Simulation summary

Bi2HfBa (R-3m, no. 166) | MS-PBEl | volume of the unit cell (hexagonal axes, 12 atoms) 406.4 Å³ | volume per atom 33.86 Å³